compound	symmetry	system	functional	remark	result
MgNi3B2	P6_422	-	r2SCAN meta-GGA	-	rigidity modulus 97.1 GPa; Young's modulus (Y) 252 GPa; Poisson's ratio ν 0.30; crystal density 6.26 g/cm3; K 208 GPa; universal elastic anisotropy index 0.68
In2GeS4	Pnma	n-type conduction	r²SCAN with spin–orbit coupling	The undoped crystal's own electrons and holes change the coefficient by 10 μV/K or more up to 10¹⁸ per cm³ at 900 K, and the second set's often at heavier doping and lower temperature too. Those values hang on the gap, and on giving electrons and holes the same relaxation time. r2SCAN usually makes a gap too narrow. HSE06 gives these bands a gap of 1.30 eV	maximum S²σ/τ at room temperature 2.4 ×10¹⁰ W/(m K² s); maximum S²σ/τ at 600 K 8.6 ×10¹⁰ W/(m K² s); maximum S²σ/τ at 900 K 17 ×10¹⁰ W/(m K² s)
orthorhombic CaHfO3	Pnma	-	r2SCAN meta-GGA	-	closest Hf–O contact distance 2.08 Å; closest Ca–O contact distance 2.33 Å
Fr3ScS3	C2/m	-	r²SCAN+rVV10	-	mean Fr Bader volume 44.8 Å³; mean Sc Bader volume 11.7 Å³; mean S Bader volume 40.6 Å³